Simulation summary

Compound; Space group; Theory; Remark; Magnetic moment [μB/formula unit]
Cr3 Cu2 Hf1 Se8; No. 166; r²SCAN; -; 8.37
Sc3BiAs; Pnma; r²SCAN; the magnetic order is undecided; 0.68